Simulation summary

compound; symmetry; method; shortest Au–Al distance [angstrom]; shortest Sr–Al distance [angstrom]
SrAu₂Al₄; Pnma, orthorhombic; r2SCAN; 2.52; 3.35